DFT results

- MoCo (Pm-3m), on the lattice of TiCo: PBEsol+DMFT electronic heat capacity coefficient γ 25.56 mJ/(mol K²)
- rhombohedral SrCuZnGa (R3m): r²SCAN energy above hull 54 meV/atom, cohesive energy 2.79 eV/atom, states at Fermi level 0.55 per eV per atom, unenhanced Sommerfeld coefficient 5.20 mJ/(mol K²), density 5.44 g/cm³
- TaVB4 (P6/mmm): PBEsol+DMFT electronic heat capacity coefficient γ 6.852 mJ/(mol K²)
- monoclinic Sr$_8$PtGa$_2$ (C2/m): r²SCAN+rVV10 energy above hull 66 meV/atom, cohesive energy 2.85 eV/atom, states at Fermi level 0.53 per eV per atom, unenhanced Sommerfeld coefficient 13.8 mJ/(mol K²), density 3.73 g/cm³, formation energy with spin-orbit coupling -0.312 eV/atom
- monoclinic Au$_2$ZnSn (P2$_1$/m): r²SCAN energy above hull 60 meV/atom, cohesive energy 3.02 eV/atom, states at Fermi level 0.33 per eV per atom, unenhanced Sommerfeld coefficient 3.08 mJ/(mol K²), density 12.48 g/cm³, formation energy with spin-orbit coupling -0.123 eV/atom
- rhombohedral MoAlO$_2$ (R$\bar{3}$m), at 16 GPa: PBEsol+DMFT electronic heat capacity coefficient γ 2.852 mJ/(mol K²)
- orthorhombic RbFeZrS$_3$ (Cmcm): r²SCAN energy above hull 0.0 meV/atom, cohesive energy 4.77 eV/atom, states at Fermi level 0.23 per eV per atom, unenhanced Sommerfeld coefficient 3.30 mJ/(mol K²), density 3.96 g/cm³
- orthorhombic GaTeCl (Pnnm): r²SCAN+rVV10 isochoric heat capacity (50 K) 30.6 J/(mol K), isochoric heat capacity (100 K) 51.9 J/(mol K), isochoric heat capacity (200 K) 66.6 J/(mol K), isochoric heat capacity (298 K) 70.8 J/(mol K), isochoric heat capacity (600 K) 73.8 J/(mol K), isochoric heat capacity (1000 K) 74.4 J/(mol K)